* Mg3ZnF8 (space group No. 47): GGA-PBEsol cell volume V 133.2 Å³, number of atoms in the cell 12, volume per atom 11.10 Å³
* NaBiTe2 (space group No. 166): BLYP cell volume V (hexagonal axes, Z = 3) 432.2 Å³